Compound; Symmetry; System; Theory; Isomer shift against Ir metal (Ir) [mm/s]
tetragonal SrRhIrB2; I-4m2; Ir-193 Mossbauer data; r²SCAN; 0.49
trigonal Cs2IrF6 (cesium hexafluoroiridate(IV)); P-3m1; Ir-193 Mossbauer data; r²SCAN; -1.62
Hf2IrAl3; P63/mmc; 193Ir Mössbauer spectrum; r²SCAN; 0.49
hexagonal NiRh3Ir3; P63/m; Ir-193 Mossbauer data; r²SCAN; 0.46
Mg3ZrIr4; P4/mmm; 193Ir Mössbauer spectrum; r²SCAN; 0.18
tetragonal NiRh2Ir; P4mm; Ir-193 Mossbauer data; r²SCAN; 0.59
rhombohedral Ba3Rh2IrO9; R-3m; Ir-193 Mossbauer data; r²SCAN; -0.40
trigonal IrPd7Pt4; P-3m1; Ir-193 Mossbauer data; r²SCAN; 0.15
V3NiIr2; Cmmm; 193Ir Mössbauer spectrum; r²SCAN; 1.58
tetragonal Mn2FeIr; I-4m2; Ir-193 Mossbauer data; r²SCAN; 1.03
tetragonal Fe3Ir2Pt; P4/mmm; Ir-193 Mossbauer data; r²SCAN; 0.57
tetragonal BaMgIrSi; P4/nmm; Ir-193 Mossbauer data; r²SCAN; 0.01
cubic InIr4Se8; F-43m; Ir-193 Mossbauer data; r²SCAN; -0.56
monoclinic SrZnIrO5; C2/c; Ir-193 Mossbauer data; r²SCAN; 0.73
cubic UIr2Zn20; Fd-3m; Ir-193 Mossbauer data; r²SCAN; -0.58
tetragonal ordered TiIrCuGa0.5Al0.5; P-4m2; Ir-193 Mossbauer data; r²SCAN; 1.27